At the DFT (r2SCAN) level, Ca3Al5 (space group Cmcm) shows an E<sub>hull</sub> of 25 meV atom⁻¹, an atomization energy per atom of 3.35 eV atom⁻¹, a total DOS at the Fermi energy of 0.28 per eV per atom, a bare electronic specific heat coefficient γ of 5.28 mJ/(mol K²) and a crystal density of 2.21 g/cm3.
According to DFT (r2SCAN), ZrAuZn11 (space group C2/m) has an E<sub>hull</sub> of 19 meV atom⁻¹, an atomization energy per atom of 2.12 eV atom⁻¹, a total DOS at the Fermi energy of 0.21 per eV per atom, a bare electronic specific heat coefficient γ of 6.4 mJ/(mol K²), a crystal density of 8.59 g/cm3 and a formation energy per atom including spin-orbit coupling of -0.180 eV atom⁻¹.
At the r2SCAN+U level, Mn<sub>3</sub>Fe<sub>2</sub>Ge<sub>3</sub>O<sub>12</sub> garnet shows a phonon contribution to the entropy (T = 50 K) of 26 J/(mol K), a phonon contribution to the entropy (T = 100 K) of 102 J/(mol K), a phonon contribution to the entropy (T = 200 K) of 264 J/(mol K), a phonon contribution to the entropy (T = 298 K) of 402 J/(mol K), a phonon contribution to the entropy (T = 600 K) of 700 J/(mol K) and a phonon contribution to the entropy (T = 1000 K) of 942 J/(mol K).
According to PBEsol+DMFT, trigonal V<sub>3</sub>Si<sub>5</sub>C<sub>8</sub> (space group #156) (with the lattice vectors of Nb<sub>3</sub>Si<sub>5</sub>C<sub>8</sub>) has a Sommerfeld coefficient γ of 26.48 mJ/(mol K²).